MgZnI$_{2}$ (P6$_{3}$/mmc, No. 194); PET-OMAD-S (machine-learned potential); cell volume V (8 atoms) 303.4 Å³; volume per atom 37.93 Å³
cubic spinel CuRh$_{2}$O$_{4}$; MACE-MPA-0 (machine-learned potential); volume of the unit cell 639.5 Å³; number of formula units Z 8; volume per atom 11.42 Å³
LiCrTc2O6 (R3); r²SCAN; unit cell volume (hexagonal axes, Z = 3) 308.1 Å³; volume per atom 10.27 Å³
FeCrGaO4 (Imma); PBE+U; unit-cell volume (Z = 4) 310.8 Å³; volume per atom 11.10 Å³
MgNi$_{4}$S$_{6}$ (R$\bar{3}$, No. 148); r²SCAN; conventional cell volume (hexagonal axes, 33 atoms) 483.4 Å³
MgSnO$_{3}$ (magnesium metastannate) (P2$_{1}$/m, No. 11); optB88-vdW; cell volume V 138.6 Å³; number of atoms in the cell 10
Sc3PdAg2 (P4/mmm); PET-OMat-S (machine-learned potential); cell volume 117.8 Å³; number of atoms in the cell 6
In$_{2}$CrSe$_{4}$ (Imma, No. 74); r²SCAN+rVV10; volume of the conventional unit cell 698.9 Å³; number of atoms in the cell 28
AlB$_{2}$N$_{3}$ (R$\bar{3}$c, No. 167); rev-vdW-DF2; unit cell volume (hexagonal axes, 36 atoms) 371.4 Å³
MgTaIr2 (Fm-3m); r²SCAN; volume of the conventional unit cell (Z = 4) 248.0 Å³; volume per atom 15.50 Å³
MoAg (Cmmm); GGA-PBEsol; conventional cell volume (4 atoms) 63.00 Å³; volume per atom 15.75 Å³
Fr$_{2}$ZnF$_{4}$ (I4/mmm, No. 139); PET-MAD-S 1.6 (machine-learned potential); cell volume 283.2 Å³; number of atoms in the cell 14; volume per atom 20.23 Å³